Simulation summary

* AlOs2Si (Fm-3m): DFT (PBE) volume of the unit cell (Z = 4) 211.5 Å³, volume per atom 13.22 Å³
* CdCa (Pnma): MACE-MPA-0 (machine-learned potential) volume of the unit cell (8 atoms) 240.4 Å³, volume per atom 30.06 Å³
* InBN2 (R3): PET-OMAD-S (machine-learned potential) volume of the unit cell (hexagonal axes) 439.0 Å³, number of formula units Z 9, volume per atom 12.19 Å³
* In2AlGaB2P6 (P1): HSE06 hybrid DFT volume of the unit cell 222.2 Å³, number of atoms in the cell 12
* SrMg2Sb2 (P-3m1): PET-OMAD-S (machine-learned potential) volume of the unit cell 147.6 Å³, number of formula units Z 1
* BeB2C (C2): r2SCAN meta-GGA volume of the unit cell 125.3 Å³, number of atoms in the cell 16, volume per atom 7.830 Å³
* CrSbTe (Pca21): r²SCAN+rVV10 volume of the unit cell (Z = 4) 292.1 Å³, volume per atom 24.34 Å³
* ZnIr2Sc4 (C2/m): DFT (PBEsol) volume of the unit cell (Z = 2) 259.1 Å³
* RuCoPt2Si4 (Pm): DFT (PBE) volume of the unit cell (8 atoms) 112.3 Å³
* Al3Ir4KAs (P4/nmm): r²SCAN+rVV10 volume of the unit cell (Z = 2) 296.3 Å³
* Ga3PdRh2La2 (Amm2): r2SCAN meta-GGA volume of the unit cell (16 atoms) 328.8 Å³
* tantalum monophosphide (I41md): DFT-LDA volume of the unit cell (Z = 4) 121.2 Å³